Calculated properties

monoclinic Hf2Nb2S7Te [Cm, no. 8], N_S (site 2 of 7), 1 of 14 replaced by HSE06+D3(BJ) -> density of states within about 0.4 eV of the Fermi level 0.300 states/eV per atom
NiAs-type aluminium phosphide by HSE12s (remark: doubtful) -> density of states within about 0.4 eV of the Fermi level 0.136 states/eV per atom
monoclinic Ni2Pt2Al [C2/m, no. 12] by DFT-LDA -> density of states within about 0.4 eV of the Fermi level 1.061 states/eV per atom, energy of mixing from Ni4Al and Pt4Al in the I4/m structure -70.70 meV/atom
Mn4CoNi3 [Fmm2] by r2SCAN meta-GGA (remark: not the ground state; doubtful) -> density of states within about 0.4 eV of the Fermi level 1.308 states/eV per atom, shear modulus (Hill average) 124.4 GPa, Young's modulus (Hill average) 325.7 GPa, highest zone-centre vibration of the computed cell 319.3 cm⁻¹, Poisson's ratio (Hill average) 0.309, longitudinal speed of sound in a polycrystal 6.994 km/s
γ-Nb4N3 [I4/mmm, no. 139], Al_Nb (5-fold site), 1 of 20 replaced by r2SCAN+SOC -> density of states within about 0.4 eV of the Fermi level 0.379 states/eV per atom
orthorhombic VNi7 [Amm2, no. 38] by HSE06 hybrid DFT -> density of states within about 0.4 eV of the Fermi level 0.784 states/eV per atom
tetragonal Sc2Pt9Zn [P4/mmm, no. 123], V_Pt⁰ (site 2 of 4), periodic cell with 24 atoms by WC -> density of states within about 0.4 eV of the Fermi level 0.663 states/eV per atom
Sr2YO3 [P-3m1], P-3m1 order with 33% unlike pairs by HSE06 hybrid DFT -> density of states within about 0.4 eV of the Fermi level 0.206 states/eV per atom
rhombohedral LaNiO3 by HSE06 hybrid DFT -> density of states within about 0.4 eV of the Fermi level 0.088 states/eV per atom, spin polarisation near the Fermi level 100 %, largest spin moment on one atom 1.212 μB
tetragonal Zr2Ir2NiCuAl2 [P-4m2, no. 115], Ni_Al⁰, periodic cell with 32 atoms by DFT (PBEsol) -> density of states within about 0.4 eV of the Fermi level 0.658 states/eV per atom
ThCo9Si2 [I41/amd], Al substituting for Co (10-fold site), 1 in 18 by r2SCAN meta-GGA -> density of states within about 0.4 eV of the Fermi level 0.915 states/eV per atom, spin polarisation near the Fermi level -44.75 %, net spin moment of the cell 21.95 μB, largest spin moment on one atom 1.603 μB
monoclinic CoFe3Cu [P2/m, no. 10] by r2SCAN meta-GGA -> density of states within about 0.4 eV of the Fermi level 0.687 states/eV per atom, spin polarisation near the Fermi level -60.97 %, highest zone-centre vibration of the computed cell 309.4 cm⁻¹, largest spin moment on one atom 2.916 μB